{"compound": "Te2SO7", "space_group": "Pmn2_1, #31", "system": "single O ↔ S site swap, charge: 0", "method": "r²SCAN+rVV10", "remark": "ends as another defect, in which an exchanged atom lies far from the site that it was given", "swap energy ΔE_swap for two nearby atoms [eV]": 9.48}